CaPd4Cu2 in I4/mmm by r²SCAN → energy above the hull (EAH) 77 meV/atom, cohesive energy per atom 4.06 eV/atom, N(E$_{F}$) 0.32 per eV per atom, Sommerfeld parameter γ from the bare DOS at E$_{F}$ 5.18 mJ/(mol K²), ρ 8.89 g cm⁻³